At the derived from AMSET without the carriers' screening of phonons (r2SCAN's bands fitted to HSE06's, with spin-orbit coupling), and from the phonons' Boltzmann equation (r2SCAN) level, stannite CuZn2GaSe4 shows a figure of merit zT at 600 K and optimal hole doping, with κl scaled from its 300 K value of 0.18.
At the derived from AMSET without the carriers' screening of phonons (r2SCAN's bands fitted to HSE06's, with spin-orbit coupling), and from the phonons' Boltzmann equation (r2SCAN) level, Na2PdO2 [No. 71] shows a figure of merit zT at 600 K and optimal hole doping, with κl scaled from its 300 K value of 0.0345.
At the derived from AMSET without the carriers' screening of phonons (r2SCAN's bands fitted to HSE06's, with spin-orbit coupling), and from the phonons' Boltzmann equation (r2SCAN+rVV10) level, Cd2Zn2TeS3 [No. 5] shows a figure of merit zT at 600 K and optimal hole doping, with κl scaled from its 300 K value of 0.149.
At the derived from AMSET without the carriers' screening of phonons (r2SCAN's bands fitted to HSE06's, with spin-orbit coupling), and from the phonons' Boltzmann equation (r2SCAN+rVV10) level, AgGaTeS [Cc] shows a figure of merit zT at 600 K and optimal hole doping, with κl scaled from its 300 K value of 0.52.